Simulation summary

Task: estimate the r²SCAN+U result for Fr4PuO5 (space group I4).
Answer: mean Fr Bader volume 38.8 Å^3, mean Pu Bader volume 17.2 Å^3 and mean O Bader volume 17.3 Å^3